DFT (r2SCAN) predicts that CuCaGe$_{2}$O$_{6}$ (space group C2/c, no. 15) has a pressure coefficient of the band gap dE_g/dP of -12.0 meV/GPa, a theoretical ∂E$_{g}$/∂(ln V) of 1.11 eV, a theoretical hydrostatic deformation potential of the lowest direct gap (dE/d ln V) of 1.06 eV, a logarithmic volume derivative of the magnetic moment of -0.09 and an inverse volume compressibility of 92.3 GPa. DFT (r2SCAN) gives the Os/InAlP$_{2}$(001) metal-semiconductor junction an interface energy E$_{int}$ of 1.56 J/m². DFT (r2SCAN) gives PdCu$_{3}$Au$_{2}$ intermetallic (space group Cmmm, no. 65) an electronic DOS at the Fermi energy of 0.25 per eV per atom. hybrid DFT (HSE06) gives K$_{2}$CeNpTe$_{4}$ (potassium cerium neptunium telluride) (space group P2/m, no. 10) a theoretical band gap of 1.9 eV. PBEsol, with HSE06's band energies predicts that Hg$_{2}$CdZnS$_{4}$ (mercury cadmium zinc sulfide) (space group I$\bar{4}$2m, no. 121) has an acoustic phonon contribution to electron resistivity (to the nearest 5%) of 0.00 %, an electron transport relaxation time τ$_{e}$ of 57 fs, an electron mobility μ$_{e}$ along the most favorable axis, from full electron–phonon matrix elements of 740 cm2/V·s, an absolute value of the Seebeck coefficient S at n = 10¹⁸ cm⁻³ (n-type, same model) of 210 μV K⁻¹, a conduction-band density-of-states mass from the HSE06 band structure of 0.13 m₀ and an electron mobility perpendicular to the c axis in a tetragonal, trigonal or hexagonal crystal of 740 cm2/V·s. DFT (r2SCAN) predicts that Pd substituting for Ni in CuAl2-type Ta2Ni (space group I4/mcm) (1 in 8) has a lattice constant a of 6.218 angstrom, a unit-cell edge length c of 4.869 angstrom, a doped-site bond distance d$_{avg}$, averaged over the 10 nearest neighbours of 2.650 angstrom and a change in cell volume per atom of 1.483 %. DFT (r2SCAN) gives interstitial Na (Na$_{i}$) diffusion in bixbyite indium oxide (space group Ia$\bar{3}$, no. 206) (q = +1) a 3D migration barrier of 1.23 eV. r²SCAN+rVV10 with HSE06 band edges gives a F-for-Te substitution in Sc$_{2}$TeSe$_{2}$ (space group Immm, no. 71) (in the growth that favours it most) a defect formation energy at mid-gap of 1.05 eV. DFT (r2SCAN) gives Sr$_{3}$Zn$_{2}$In$_{2}$ intermetallic (space group C2/m, no. 12) an ω$_{p}$ of 3.20 eV, a Fermi velocity v$_{F}$ (rms) of 4.54 ×10⁵ m/s, a ρ$_{0λ}$ product of 23.4 ×10⁻¹⁶ Ω m², a min. plasma freq. of 1.99 eV, a Drude plasma energy (maximum over directions) of 4.44 eV and a product of resistivity and electron mean free path along the most favourable axis of 13.5 ×10⁻¹⁶ Ω m². r²SCAN+rVV10 gives Fm-3m SrO(100) on P4mm PbTiO3(100) an ideal work of separation of 1.15 J/m², a shortest nearest-neighbour distance across the interface of 1.88 angstrom and an interfacial dipole of -2.13 eV. optB88-vdW predicts that RbGeSbBr6 (space group P312) (remark: doubtful: it relaxed to a cell whose proportions differ from the given one's by over 8%) has a volume of 37 Å³ per atom. DFT (r2SCAN) gives HfCu$_{5}$Al intermetallic (space group P4/mmm, no. 123) a density of states within about 0.2 eV of the Fermi energy of 0.320 states/eV per atom.